First-principles data

compound; symmetry; method; total spin moment [μB/formula unit]
SrMnAl11; C2/m; r²SCAN; 0.00